First-principles data

* orthorhombic ordered Sc₀.₇₅In₀.₂₅N [Cmmm, no. 65], (001)-plane biaxial strain: +1.5%: DSH calculated band gap Eg 2.01 eV
* trigonal KGaPH [P3m1, no. 156]: HSE06 hybrid DFT calculated band gap Eg 2.77 eV
* monoclinic In₂Se₅ [C2/m, no. 12]: GW (G0W0 from r2SCAN) calculated band gap Eg 1.65 eV
* CsTeCl6 [R-3m]: r2SCAN+rVV10 calculated band gap Eg 0.00 eV
* orthorhombic barium sulphate (BaSO₄) [Pnma, no. 62]: HSE06 hybrid DFT calculated band gap Eg 8.12 eV
* cubic TaRuAs [F4̄3m, no. 216]: r2SCAN meta-GGA calculated band gap Eg 0.88 eV
* In3O2(OH)4F [P21]: HSE06+D3 calculated band gap Eg 3.15 eV
* rhombohedral Y₂S₂Se [R3̄m, no. 166], same cell size and shape as Bi₂S₂Se: CAM-B3LYP calculated band gap Eg 6.12 eV
* hexagonal K₂CdHgSb₂ [P6̄m2, no. 187]: HSE06 hybrid DFT calculated band gap Eg 0.00 eV
* tetragonal Ag₂GaBO₄ [I4̄, no. 82], (001) biaxial strain, ε∥ = +1.5%, ε⊥ = 0: HSE06 hybrid DFT calculated band gap Eg 2.02 eV
* rhombohedral V₄TiC₅ [R3̄m, no. 166]: SCAN+rVV10 calculated band gap Eg 0.00 eV
* triclinic BaAg₂Te₂ [P1̄, no. 2]: HSE06 hybrid DFT calculated band gap Eg 1.66 eV